{"formula": "Cs2TiBr6", "sg": "Fm-3m", "xc": "hybrid DFT (HSE06)", "conventional cell volume [Å³]": 1318, "number of atoms in the cell": 36}
{"formula": "Ba2HfZrS6", "sg": "No. 99", "xc": "DFT (r2SCAN)", "unit cell volume (10 atoms) [Å³]": 252.3}
{"formula": "PtAl", "sg": "P4/mmm", "xc": "PET-OMat-S (machine-learned potential)", "cell volume (Z = 1) [Å³]": 29.52, "volume per atom [Å³]": 14.76}
{"formula": "MnPd", "sg": "Pm-3m", "xc": "DFT-LDA", "conventional cell volume [Å³]": 27.06, "number of formula units Z": 1, "volume per atom [Å³]": 13.53}
{"formula": "CsRbSeO3", "sg": "P-3m1", "xc": "DFT (r2SCAN)", "unit cell volume (Z = 2) [Å³]": 272.8, "volume per atom [Å³]": 22.73}
{"formula": "In2Al3As5", "sg": "R3m", "xc": "PET-OMat-S+D3(BJ) (machine-learned potential)", "unit cell volume (hexagonal axes) [Å³]": 748.5, "number of atoms in the cell": 30}
{"formula": "ScTiCu4In2", "sg": "No. 123", "xc": "HSEsol", "unit cell volume (Z = 1) [Å³]": 121.3}
{"formula": "HfMoI7", "sg": "No. 12", "xc": "r²SCAN+rVV10", "volume of the unit cell (36 atoms) [Å³]": 1371, "volume per atom [Å³]": 38.08}